Calculated properties

Ba2NbO6Tl in I4/m, no. 87 was studied in G0W0 from r²SCAN, with spin-orbit coupling where it matters, at 300 K, where its conduction-band density of states mass from G₀W₀ equals 0.53 m0.